First-principles data

Compound & Symmetry & Method & Remark & Result \\
\hline
RuSeF & No. 156 & rVV10 & another spin order may be lower & total spin moment per formula unit 1.00 μB \\
double perovskite tricalcium tellurate & - & DFT (r2SCAN) & - & net magnetic moment 0.00 μB per formula unit \\
La$_2$MgGeO$_6$ & No. 148 & DFT (r2SCAN) & - & magnetic moment per formula unit 0.00 μB \\
SnVGe2 & P-4m2 & DFT (PBEsol) & another spin order may be lower & magnetic moment 0.89 μB/formula unit \\
Rb$_2$Cr$_2$Se$_2$S & No. 12 & r²SCAN+rVV10 & - & magnetic moment 0.00 μB per formula unit \\
HfTaCN & R3m & DFT (r2SCAN) & - & total spin moment 0.00 μB/formula unit \\
lithium iron oxide Li$_7$Fe$_{11}$O$_{20}$ & No. 12 & r²SCAN+U & the magnetic order is undecided & magnetic moment per formula unit 15.00 μB \\
sodium copper oxide NaCu$_2$O$_2$ & No. 12 & r²SCAN+U & - & total magnetic moment 0.00 μB/formula unit \\
EuNi$_2$PH & No. 63 & DFT (r2SCAN) & - & net magnetic moment 0.00 μB/formula unit \\
Heusler Co$_2$FeGe & - & DFT (PBE) & - & net magnetic moment 5.66 μB/formula unit \\
La$_4$O$_4$SeS & No. 13 & DFT (PBE) & - & magnetic moment 0.00 μB/formula unit \\
scandium(III) nitride & No. 194 & DFT (r2SCAN) & - & net moment per formula unit 0.00 μB \\
vanadium telluride V$_3$Te$_2$ & No. 139 & DFT (r2SCAN) & the magnetic order is undecided & magnetic moment 1.58 μB per formula unit \\
rubidium ruthenium oxide RbRu$_2$O$_8$ & No. 166 & DFT (r2SCAN) & - & net magnetic moment 1.00 μB/formula unit \\
platinum gold zirconium oxide PtAu$_2$ZrO$_5$ & No. 62 & r²SCAN+rVV10 & - & M$_{tot}$ 0.00 μB per formula unit \\
cesium nickel fluoride Cs$_2$NiF$_5$ & No. 123 & MS1 & - & magnetic moment 0.00 μB/formula unit \\
Ba-In compound Ba$_3$In$_4$ & No. 71 & DFT (r2SCAN) & - & total spin moment per formula unit 0.00 μB \\
lead copper oxide PbCu$_2$O$_3$ & No. 12 & r²SCAN+U+rVV10 & - & total magnetic moment per formula unit 0.00 μB \\
perovskite calcium titanium trioxide & No. 62 & hybrid DFT (HSE06) & - & net magnetic moment 0.00 μB/formula unit \\
platinum aluminum oxide PtAlO$_4$ & No. 65 & DFT (r2SCAN) & - & magnetic moment 0.00 μB/formula unit \\
La4O4Se3 & P-1 & r²SCAN+rVV10 & - & total spin moment 0.00 μB per formula unit \\
cesium platinum sulfide Cs$_2$Pt$_3$S$_4$ & No. 69 & r²SCAN+rVV10 & - & net moment 0.00 μB/formula unit \\
Ti$_2$BBi$_2$ & No. 194 & DFT (PBE) & - & net magnetic moment 0.00 μB per formula unit \\
Li$_6$Rh$_4$Pt$_8$Ge$_3$Si$_3$ & No. 164 & r²SCAN+rVV10 & - & total magnetic moment per formula unit 0.00 μB \\
Li$_5$AsTe & No. 166 & r²SCAN+rVV10 & - & net magnetic moment 0.00 μB/formula unit \\
manganese neptunium tin sulfide MnNpSn$_2$S$_5$ & No. 36 & r²SCAN+rVV10 & - & net magnetic moment per f.u. 0.00 μ_B \\
Y$_3$SiSe$_2$ & No. 71 & DFT (r2SCAN) & - & total spin moment 0.00 μB per formula unit \\
Fe$_3$OF$_5$ & No. 65 & r²SCAN+U & - & magnetic moment 0.00 μB/formula unit \\
TiMoCN & No. 160 & DFT (r2SCAN) & - & magnetic moment per formula unit 0.00 μB \\
Ba-Ag-Bi compound Ba$_2$AgBi & No. 225 & r²SCAN+rVV10 & - & net magnetic moment 0.00 μB/formula unit \\
Fe-Ni compound Fe$_5$Ni$_2$ & No. 12 & DFT (PBEsol) & the magnetic order is undecided & net moment per formula unit 0.00 μB \\
CdMoF6 & R-3 & AK13 & - & M$_{tot}$ 2.0 μB per formula unit \\